Simulation summary

Compound; Symmetry; Case; Theory; Remark; Result
barium plutonium selenide (BaPu2Se4); Cmcm, #63; -; r²SCAN+rVV10; -; "effective density of states in the valence band at 300 K 4.1e+20 per cm³; energy offset ΔE to the next same-spin valence band 0.00 eV; absolute VBM↑–VBM↓ separation 0.04 eV"
hafnium zirconium nitride (Hf5Zr2N2); C2/m, #12; -; r2SCAN meta-GGA; -; "⟨V_Bader⟩(Hf) 19.9 Å³; ⟨V_Bader⟩(Zr) 19.7 Å³; ⟨V_Bader⟩(N) 12.1 Å³"
barium magnesium sulfide (BaMg2S3); Immm, #71; -; r2SCAN meta-GGA; -; "shear modulus 33.1 GPa; modulus of elasticity 83.5 GPa; transverse contraction ratio 0.26; density 3.37 g cm⁻³; inverse volume compressibility 58.1 GPa; universal elastic anisotropy index 0.23"
Li3In(PO4)2; C2/m; -; r2SCAN meta-GGA; -; "average Bader charge of Li 0.91 e; average Bader charge of In 2.09 e; average Bader charge of P 3.86 e; average Bader charge of O -1.57 e"
ClErS; Pmmn, #59; electrons; HSE06 hybrid DFT; -; "maximum PF/τ at 300 K 18 ×10¹⁰ W/(m K² s); maximum PF/τ at 600 K 52 ×10¹⁰ W/(m K² s); maximum PF/τ at 900 K 85 ×10¹⁰ W/(m K² s)"
Mg3Sb2(10-11) [P-3m1]/Li3As(10-11) [P63/mmc]; -; -; r²SCAN+rVV10; -; "ideal work of separation (W_sep) 1.01 J/m2; minimum interfacial distance 2.59 Å; dipole potential step across the interface 1.06 eV"
CdLa2O6Si; R-3, #148; -; GGA-PBEsol; -; lowest zone-center optical phonon frequency (negative if imaginary) 91.45 cm-1
KNaO5PrTa; P4/nmm, #129; at 300 K; r2SCAN meta-GGA; -; "phonon frequency below which 50% of the heat is carried 46 cm-1; phonon frequency below which 90% of the heat is carried 268 cm-1"
intermetallic YScAu2; P4/mmm, #123; -; r2SCAN meta-GGA; -; "4d-projected electron count per Y site in the occupied bands 2.2; occupied Y 4d band center relative to the Fermi level -2.51 eV; 3d-projected electron count per Sc site in the occupied bands 1.9; occupied Sc 3d band center relative to the Fermi level -2.44 eV; 5d-projected electron count per Au site in the occupied bands 9.6; occupied Au 5d band center relative to the Fermi level -5.10 eV"
C7H8ClNO2; P21/c, #14; -; HSE06 hybrid DFT; -; "calculated smallest direct gap 4.54 eV; calculated fundamental gap including spin–orbit effects 4.47 eV"
SnP3; R-3m; -; r2SCAN meta-GGA; -; phonon energy at which the cumulative resistivity at 77 K reaches 50% of its total 12 meV
nickel titanium vanadium sulfide (NiTiVS4); Imma, #74; -; r2SCAN meta-GGA; -; "μ_0M_s 0.098 T; degree of spin polarisation at the Fermi energy 96 %"
perovskite potassium magnesium fluoride; Pm-3m, #221; -; GW (G0W0@PBE); -; calculated E_gap 11.4 eV
alpha-lead(II) oxide; P4/nmm, #129; electrons; r²SCAN + SOC; -; "thermoelectric power at 300 K and a carrier density of 1e+18 cm⁻³ -424 μV K⁻¹; thermoelectric power at 300 K and a carrier density of 1e+19 cm⁻³ -230 μV K⁻¹; thermoelectric power at 300 K and a carrier density of 1e+20 cm⁻³ -76 μV K⁻¹"
intermetallic BaSrAl; I4mm, #107; -; r2SCAN meta-GGA; metallic, and in good metals electrons carry most of the heat; "ratio of bulk to shear moduli (K/G) 1.52; longitudinal speed of sound 3.10 km s⁻¹; sound velocity vT (shear mode) 1.83 km s⁻¹; average sound speed v_avg 2.03 km s⁻¹; Debye temperature θD 174 K; amorphous limit of the lattice thermal conductivity 0.31 W/m-K"
RbClF4; C2/c; -; r2SCAN meta-GGA; -; "formation energy relative to the convex hull 0.0 meV atom⁻¹; crystal binding energy relative to isolated atoms 2.47 eV atom⁻¹; density 3.08 g cm⁻³"
cesium gold chloride (Cs2AuCl); Cmcm, #63; -; r²SCAN+rVV10 shifted to the HSE06 gap; -; "calculated onset energy in excess of the band gap Eg 0.66 eV; lowest photon energy with direct absorption coefficient α_dir ≥ 10 μm⁻¹ 1.72 eV; direct contribution to the absorption coefficient at 589 nm 11 per μm; η_max of an ideal 0.5 μm thick solar cell (direct transitions only) 16.0 %"
GeSb2Se5; P21/m, #11; -; HSE06+D3; -; formation energy per atom -0.3 eV atom⁻¹
BSc5Se4; R-3m, #166; -; r²SCAN+rVV10; -; volume per atom 19 Å^3/atom
antimony-tellurium-selenium glass (40 at.% Sb, 26 at.% Te and 34 at.% Se); -; -; r²SCAN with HSE06's shift; a learned potential made the glass; index of refraction (n) for 1550 nm light 3.990
I2O5; P21/c; at 300 K; r²SCAN+rVV10; -; "κL,a 1.7 W/m-K; κ_lat (b axis) 1.6 W/m-K; κL,c 0.99 W/m-K"
hafnium niobium carbide (HfNbC); Pmn21, #31; -; r2SCAN meta-GGA; -; "Re(ε) at 633 nm 4.3; ε″(633 nm) 17"
potassium thallium arsenide (K3TlAs2); Ibam, #72; -; r²SCAN+rVV10; -; "formation energy relative to the convex hull 28 meV atom⁻¹; crystal binding energy relative to isolated atoms 2.33 eV atom⁻¹; density 3.87 g cm⁻³; formation energy per atom including spin-orbit coupling -0.463 eV atom⁻¹"
thallium silver gallium chloride (TlAgGa2Cl8); R-3, #148; -; r²SCAN+rVV10; -; "Vzz(Tl) -2.14 ×10²¹ V/m²; ηQ(Tl) 0.00; Vzz(Ag) -1.01 ×10²¹ V/m²; ηQ(Ag) 0.00; Vzz(Ga) -0.32 ×10²¹ V/m²; ηQ(Ga) 0.00"
barite-type barium selenate(001) surface; -; top layer O, then O and Ba; r2SCAN meta-GGA; -; "E − E_VBM of occupied surface states 0.26 eV; mean in-plane tensile surface stress 0.8 N/m"
rock-salt SrS; Fm-3m; S vacancy; HSE06 hybrid DFT; further charges may be stable; "trap level Et − Ev (2+/1+) 1.60 eV; trap depth Ec − Et (2+/1+) 1.84 eV; trap level Et − Ev (1+/0) 2.85 eV; trap depth Ec − Et (1+/0) 0.59 eV"
AmGeF7; P21; -; HSE06 hybrid DFT; -; calculated E_gap 3.7 eV
rhombohedral lanthanum oxyfluoride; R-3m, #166; O 1s core level; HSE06 hybrid DFT; -; binding energy relative to the valence band maximum 525.89 eV
lithium niobate-type magnesium titanate(11-20) surface; -; top layer O, then O and O; r2SCAN meta-GGA; -; outward displacement of the outermost O atoms relative to the slab centre -0.08 Å
intermetallic Ba2Mg3In4Al; P-4m2, #115; -; r2SCAN meta-GGA; -; "shear modulus 22.7 GPa; modulus of elasticity 56.9 GPa; transverse contraction ratio 0.25; density 4.83 g cm⁻³; inverse volume compressibility 37.9 GPa; universal elastic anisotropy index 0.24"
HgSTe4Zn4; R3m, #160; +1% uniaxial strain along [1-100]; Stillinger-Weber (force field); -; volume per atom 27 Å^3/atom
Ta25.3Te3.8O70.9 glass; -; -; r2SCAN meta-GGA; a learned potential made the glass; low-frequency dielectric constant 17.991